First-principles data

- CaB4O7 [P21/c]: PBE+D3 length of lattice vector a 7.822 Å, length of lattice vector b 9.914 Å, unit-cell edge length c 14.454 Å, unit-cell angle β 121.35 degrees
- Zn₂SrSb₂ [Amm2]: r2SCAN+rVV10 electronic density of states N(E_F) with SO coupling 0.08 per eV per atom
- Al₂NiV [P4/mmm]: DFT-r2SCAN mean Bader atomic volume of vanadium 13.3 Å^3, mean Bader atomic volume of nickel 18.2 Å^3, mean Bader atomic volume of aluminum 10.8 Å^3
- bulk 2H-WS₂, vacancy-assisted diffusion of substitutional nitrogen on sulfur sites, charge state -1: DFT-HSE06 barrier to migration along the (0 0 1) plane 3.29 eV, energy of the highest saddle point for an impurity jump 3.29 eV
- BaCaSn [Pnma], holes: HSE06+SOC max. power factor/τ (T = 300 K) 8.5 ×10¹⁰ W/(m K² s), max. power factor/τ (T = 600 K) 15 ×10¹⁰ W/(m K² s), max. power factor/τ (T = 900 K) 22 ×10¹⁰ W/(m K² s)
- BP0.892As0.108 [F-43m], random alloy: DFT-r2SCAN ⟨d_NN(B–P)⟩ 1.97 Å, ⟨d_NN(B–As)⟩ 2.04 Å
- Cu₂Y [Imma]: DFT-PBE ΔE_f -0.3 eV/atom
- RhMnZr₂ [P4/mmm]: DFT-r2SCAN Zr 4d PDOS at E_F (states/eV/Zr atom) 0.79, Mn 3d PDOS at E_F (states/eV/Mn atom) 1.03, Rh 4d PDOS at E_F (states/eV/Rh atom) 0.43
- Fe0.733Co0.267Ti2S4 [C2/m], random alloy: DFT-r2SCAN (remark: One of its two starts of the spins gave no result, and may have been far lower, so its energies are only upper limits) volume 17 A^3/atom
- SnZn₂Se₄ [I-4]: r2SCAN+rVV10 electron DOS effective mass 0.16 m₀, N_c at room temperature 1.6e+18 cm⁻³, energy of the next conduction band above the lowest one 1.48 eV, hole effective mass m_p* 0.60 m₀, hole density-of-states effective mass 1.5 m₀, valence band effective density of states N_v at room temperature 4.7e+19 cm⁻³
- Al₄CdAs₄S [R3m], neutral cadmium-site vacancy (VCd), in the cadmium-rich limit: DFT-r2SCAN formation enthalpy 2.9 eV
- In₂Y₄N [I4/mmm]: DFT-r2SCAN shear modulus μ 33 GPa, modulus of elasticity in tension 86 GPa